First-principles data

Within GGA-PBEsol, Co7AgNi2 in P3m1, trigonal (remark: another spin order may be lower) is found to have a magnetic moment of 12.56 μB/formula unit.
Within r²SCAN, LaMnNi2 in Fm-3m, cubic is found to have a magnetic moment of 5.0 μB/formula unit.
Within r²SCAN, SrCa4O5 in C2/m is found to have a magnetic moment of 0.00 μB/formula unit.
anti-Ruddlesden-Popper Ca4Sb2O was studied in r2SCAN+rVV10, where its magnetic moment equals 0.00 μB/formula unit.
Within r²SCAN, Ti3NbIn2 in Cmmm, orthorhombic is found to have a magnetic moment of 0.00 μB/formula unit.
GdLuO3 in Pnma, orthorhombic was studied in r²SCAN (remark: other calculations of this phase find no net moment), where its magnetic moment equals 7.0 μB/formula unit.
K4NiPd3F12 in Im-3m, cubic was studied in r2SCAN+U, where its magnetic moment equals 0.00 μB/formula unit.
HfTiFe4 in P-3m1, trigonal was studied in GGA-PBEsol (remark: doubtful: two programs disagree under PBEsol), where its magnetic moment equals 4.92 μB/formula unit.
Re3Fe3Pt2 in Amm2 was studied in WC (remark: another spin order may be lower), where its magnetic moment equals 3.74 μB/formula unit.
CrP2O7 in P21 was studied in PBE+U, where its magnetic moment equals 2.0 μB/formula unit.
CsMnBr3 in P63/mmc, hexagonal was studied in SOGGA (remark: not the ground state), where its magnetic moment equals 5.0 μB/formula unit.
KCuF4 in Cmc21, orthorhombic was studied in r²SCAN, where its magnetic moment equals 0.00 μB/formula unit.
HfMnRhFe in P-42m, tetragonal was studied in GGA-PBEsol (remark: another spin order may be lower), where its magnetic moment equals 4.22 μB/formula unit.
Within r²SCAN, Th3P4 in I-43d is found to have a magnetic moment of 0.00 μB/formula unit.
α′-CoFe was studied in GGA-PBEsol, where its magnetic moment equals 4.52 μB/formula unit.
ZnNi2O4 in I41/amd, tetragonal was studied in r²SCAN (remark: the magnetic order is undecided), where its magnetic moment equals 2.00 μB/formula unit.
MnNi2Zn2 in P4/m, tetragonal was studied in r²SCAN, where its magnetic moment equals 3.79 μB/formula unit.
Within PBEsol+SOC, HfRuCoSi in F-43m, cubic (remark: another spin order may be lower) is found to have a magnetic moment of 0.98 μB/formula unit.
Within GGA-PBEsol, B2 VRu in Pm-3m, cubic is found to have a magnetic moment of 0.00 μB/formula unit.
Within WC+SOC, CoPt in Pm-3m, cubic (remark: another spin order may be lower) is found to have a magnetic moment of 2.21 μB/formula unit.
Within HSEsol, TlBiS2 in R-3m, rhombohedral is found to have a magnetic moment of 0.00 μB/formula unit.
In4TiVF2Cl8 in I4/mmm, tetragonal was studied in HSE (remark: another spin order may be lower), where its magnetic moment equals 3.00 μB/formula unit.
Within HSE, PtFe2Pd in P4/mmm, tetragonal is found to have a magnetic moment of 7.28 μB/formula unit.
Heusler Fe2MnSi was studied in HSEsol (remark: in its own antiferromagnetic order), where its magnetic moment equals 0.00 μB/formula unit.
Within r²SCAN, PbAg2IrF8 in P2/m, monoclinic (remark: another spin order may be lower) is found to have a magnetic moment of 1.00 μB/formula unit.
CuHg2AlS4 in I-42m, tetragonal was studied in r2SCAN+rVV10, where its magnetic moment equals 0.00 μB/formula unit.
Within r2SCAN+U, Mg14ZnFeO16 in Pmmm, orthorhombic is found to have a magnetic moment of 0.00 μB/formula unit.
Cu2ZnSiTe4 in I-42m, tetragonal was studied in HSE06+D3, where its magnetic moment equals 0.00 μB/formula unit.
Within r²SCAN, MnNi2O3 in Immm, orthorhombic is found to have a magnetic moment of 0.00 μB/formula unit.
Within GGA-PBE, CuBe2GaS4 in Pmn21 is found to have a magnetic moment of 0.00 μB/formula unit.
Within r2SCAN+rVV10, Ca2GeI6 in R-3, rhombohedral is found to have a magnetic moment of 0.00 μB/formula unit.
Within r²SCAN, Sm3AgC in Pm-3m, cubic (remark: 4f moments left out; the magnetic order is undecided) is found to have a magnetic moment of 0.79 μB/formula unit.